DFT results

| Crystal | Symmetry | Case | Theory | Remark | Result |
|---|---|---|---|---|---|
| CeCl8Li2Mn | P2/m, No. 10 | - | r2SCAN+U+rVV10 shifted to the HSE06 gap | - | theoretical blueshift of the absorption onset from the bandgap 0.14 eV; direct absorption onset at α = 10 μm⁻¹ 1.73 eV; coefficient of direct absorption for 589 nm light 1.2 per μm; ideal PCE at 0.5 μm absorber thickness (direct transitions only) 22.9 % |
| La3P4Pt4 | Immm, No. 71 | - | DFT-r2SCAN | - | number of electrons in occupied 3p states per P atom 3.6; occupied P 3p band center relative to the Fermi level -4.51 eV |
| Hg2I4Rb2Sn | I4/mmm, No. 139 | - | r2SCAN+rVV10 | - | DOS(EF) 0.051 per eV per atom |
| FeCoGa | P63/mmc | - | DFT (LDA) | doubtful: it includes the strain energy of another functional's geometry | formation energy -0.15 eV atom⁻¹ |
| AsGa3InSb3 | P3m1, No. 156 | - | DFT-PBEsol | - | mean atomic volume 28.5 Å³/atom |
| FeSe3U | Cmcm, No. 63 | - | DFT-r2SCAN | - | incompressibility 76 GPa |
| BFSe | P3m1, No. 156 | - | PET-MAD-S 1.6+D3(BJ) (machine-learned potential) | - | lowest optical phonon frequency at Γ (imaginary shown as negative) 210.4 1/cm; mean κ_lat (T = 300 K) 17.30 W m⁻¹ K⁻¹; lattice thermal conductivity perpendicular to the c axis at 300 K 25.07 W m⁻¹ K⁻¹; c-axis lattice thermal conductivity at 300 K 1.766 W m⁻¹ K⁻¹; isotopically pure lattice thermal conductivity κ_pure at 300 K, averaged over x, y and z 18.08 W m⁻¹ K⁻¹ |
| INaO4 | C2/c, No. 15 | (001) facet, 8.8 Å thin film | DFT-r2SCAN | - | conduction band minimum below the vacuum level 5.77 eV |
| Mg3B2N4 | Ibam | - | DFT-r2SCAN | - | density 1.92 g/cm3; E_hull (compound itself excluded from the hull) 45 meV per atom; cohesive energy Ec 5.16 eV atom⁻¹ |
| LaVO4 | I41/a | - | DFT-r2SCAN | - | max. phonon frequency 913 1/cm; highest zone-center longitudinal optical phonon frequency 913 1/cm; arithmetic mean of the phonon frequencies 365 1/cm; ΘD from the first moment of the phonon DOS 701 K; largest gap in the phonon spectrum 270 1/cm; ZPVE 67.9 meV per atom |
| CoN4SrZr2 | Cmcm, No. 63 | - | DFT-r2SCAN | - | energy above hull (E_hull) 0.0 meV per atom; cohesive energy Ec 5.99 eV atom⁻¹; density 6.16 g/cm3 |
| amorphous Ba40Hf30Zr30 oxide | - | - | r2SCAN+rVV10 | a learned potential made the glass; this method failed its lab check; its conductivities tend to be low | diffuson thermal conductivity (Allen-Feldman) at 300 K 0.587 W m⁻¹ K⁻¹; Dth at 300 K 0.286 mm²/s |
| C12H16CaN12O16Rb2 | C2/m, No. 12 | - | DFT-HSE06 | - | theoretical minimum vertical gap between the valence and conduction bands 6.27 eV; bandgap calculated with spin–orbit coupling (SOC) 6.20 eV |
| HfRh2Ti | Fm-3m, No. 225 | - | DFT-r2SCAN | - | free-carrier plasma frequency 6.11 eV; square root of the mean-square Fermi velocity 4.48 ×10⁵ m/s; electrical resistivity times electron MFP 6.13 ×10⁻¹⁶ Ω m² |
| Cu4Rh3Zr2 | C2/m, No. 12 | - | DFT-r2SCAN | - | wavelength of the reflectance dip 660 nm; reflectance R(λ_dip) 50 % |
| MgPSSe2 | C2/m, No. 12 | 300 K | r2SCAN+rVV10 | - | phonon frequency at 50% of cumulative κ_lat (grain size 100 nm) 51 1/cm; phonon frequency at 90% of cumulative κ_lat (grain size 100 nm) 108 1/cm |